DFT results

IrRhLaO₆ [P-31c, #163] by r2SCAN + SOC => Rh orbital magnetic moment (spin quantization axis along c) 0.082 Bohr magnetons, Rh orbital magnetic moment (spin quantization axis along [1 −1 0]) 0.072 Bohr magnetons
Ga₂Pd₆Ni [Fmmm, #69] by r2SCAN + SOC => m_orb(Ni) for M ∥ a 0.063 Bohr magnetons
TaFeIrPt [Pmmm] by r2SCAN + SOC => orbital magnetic moment of tantalum with spins along the b axis -0.034 Bohr magnetons, orbital magnetic moment of iron with spins along the b axis 0.083 Bohr magnetons
NiCo₂Y₃ [P4/mmm, #123] by r2SCAN + SOC => Co orbital magnetic moment (spin quantization axis along c) 0.050 Bohr magnetons, Ni orbital magnetic moment (spin quantization axis along c) 0.003 Bohr magnetons, m_orb(Co) for M ∥ a 0.052 Bohr magnetons, m_orb(Ni) for M ∥ a 0.015 Bohr magnetons
MnCoSeO₆ [C2/c, #15] by r2SCAN + SOC => orbital magnetic moment of cobalt with spins along the b axis 0.004 Bohr magnetons
Co5Ni6Rh [Cmmm] by r2SCAN + SOC => orbital magnetic moment of rhodium with spins along the b axis 0.050 Bohr magnetons
Cr₂O₅ [Cmcm, #63] by r2SCAN + SOC => m_orb(Cr) for M ∥ a -0.010 Bohr magnetons, Cr orbital magnetic moment (spin quantization axis along c) -0.009 Bohr magnetons
CoFeP [Pnma, #62] by r2SCAN + SOC => Co orbital magnetic moment (spin quantization axis along c) -0.001 Bohr magnetons, orbital magnetic moment of cobalt with spins along the b axis -0.004 Bohr magnetons
MoCrO₄ [I4₁md, #109] by r2SCAN + SOC => Cr orbital magnetic moment (spin quantization axis along c) -0.030 Bohr magnetons, Mo orbital magnetic moment (spin quantization axis along c) -0.043 Bohr magnetons, m_orb(Cr) for M ∥ a -0.028 Bohr magnetons, m_orb(Mo) for M ∥ a -0.041 Bohr magnetons
cubic double perovskite WMnSr₂O₆ by r2SCAN + SOC => Mn orbital magnetic moment (spin quantization axis along [1 1 −1]) 0.017 Bohr magnetons, Mn orbital magnetic moment (spin quantization axis along [1 −1 0]) 0.017 Bohr magnetons
Ni₉YCa₂ [R-3m, #166] by r2SCAN + SOC => m_orb(Y) for M ∥ a -0.002 Bohr magnetons
VAg₃F₈ [C222, #21] by r2SCAN + SOC => orbital magnetic moment of vanadium with spins along the b axis -0.016 Bohr magnetons, V orbital magnetic moment (spin quantization axis along c) -0.009 Bohr magnetons
FeCoSi [P63/mmc] by r2SCAN + SOC => Co orbital magnetic moment (spin quantization axis along c) 0.033 Bohr magnetons, m_orb(Co) for M ∥ a 0.039 Bohr magnetons
VCr₂MnO₆ [P1, #1] by r2SCAN + SOC => Mn orbital moment for magnetization along [1 −0.72 0.14] -0.004 Bohr magnetons, V orbital moment for magnetization along [1 −0.72 0.14] -0.021 Bohr magnetons, Mn orbital moment for magnetization along [0.37 1 −0.32] -0.004 Bohr magnetons, V orbital moment for magnetization along [0.37 1 −0.32] -0.022 Bohr magnetons
V6GaAl [Pm-3] by r2SCAN + SOC => V orbital magnetic moment (spin quantization axis along [111]) -0.018 Bohr magnetons, V orbital magnetic moment (spin quantization axis along [2 −1 −1]) -0.019 Bohr magnetons
SnMnMo₂N [P4/mmm, #123] by r2SCAN + SOC => m_orb(Mn) for M ∥ a 0.030 Bohr magnetons
MnMgLaGe₂ [I-4m2, #119] by r2SCAN + SOC => La orbital magnetic moment (spin quantization axis along c) 0.000 Bohr magnetons
SnZnCuO₄ [Imma, #74] by r2SCAN + SOC => m_orb(Cu) for M ∥ a 0.028 Bohr magnetons, orbital magnetic moment of copper with spins along the b axis 0.027 Bohr magnetons
CuPd₁₄Rh [Amm2, #38] by r2SCAN + SOC => orbital magnetic moment of copper with spins along the b axis 0.006 Bohr magnetons
IrRuMnSi [F-43m, #216] by r2SCAN + SOC => Ru orbital magnetic moment (spin quantization axis along [1 −1 1]) -0.016 Bohr magnetons, Ru orbital magnetic moment (spin quantization axis along [110]) -0.013 Bohr magnetons
VLi₆Cl₈ Suzuki phase by r2SCAN + SOC => V orbital magnetic moment (spin quantization axis along c) -0.022 Bohr magnetons, m_orb(V) for M ∥ a -0.022 Bohr magnetons
CoTiTe2 [Cmce] by r2SCAN + SOC => orbital magnetic moment of cobalt with spins along the b axis 0.061 Bohr magnetons, orbital magnetic moment of titanium with spins along the b axis -0.002 Bohr magnetons, Co orbital magnetic moment (spin quantization axis along c) 0.046 Bohr magnetons, Ti orbital magnetic moment (spin quantization axis along c) -0.003 Bohr magnetons
MnHf₂ [C2/m, #12] by r2SCAN + SOC => orbital magnetic moment of manganese with spins along the b axis -0.037 Bohr magnetons
ZnCoFeV [F-43m, #216] by r2SCAN + SOC => Co orbital magnetic moment (spin quantization axis along c) 0.054 Bohr magnetons, m_orb(Co) for M ∥ a 0.053 Bohr magnetons
ZrMnRh4Zn2 [P4/mmm] by r2SCAN + SOC => orbital magnetic moment of rhodium with spins along the b axis -0.013 Bohr magnetons, m_orb(Rh) for M ∥ a 0.002 Bohr magnetons
PdCr2O6 [Pnnm] by r2SCAN + SOC => orbital magnetic moment of chromium with spins along the b axis -0.028 Bohr magnetons, Cr orbital magnetic moment (spin quantization axis along c) -0.027 Bohr magnetons
CrZr₂B₆ [P6/mmm, #191] by r2SCAN + SOC => Zr orbital magnetic moment (spin quantization axis along c) -0.002 Bohr magnetons
AlFe₁₀B₃ [Fm-3m, #225] by r2SCAN + SOC => m_orb(Al) for M ∥ a 0.003 Bohr magnetons
VNi [Pmma] by r2SCAN + SOC => m_orb(V) for M ∥ a -0.008 Bohr magnetons, V orbital magnetic moment (spin quantization axis along c) -0.004 Bohr magnetons
Cr₃V [P4/mmm, #123] by r2SCAN + SOC => V orbital magnetic moment (spin quantization axis along c) -0.021 Bohr magnetons, m_orb(V) for M ∥ a -0.019 Bohr magnetons
MnSc₂ [I4/mmm, #139] by r2SCAN + SOC => Sc orbital magnetic moment (spin quantization axis along c) -0.002 Bohr magnetons, m_orb(Sc) for M ∥ a -0.001 Bohr magnetons
CoFeSi₂ [Cm, #8] by r2SCAN + SOC => orbital magnetic moment of cobalt with spins along the b axis 0.010 Bohr magnetons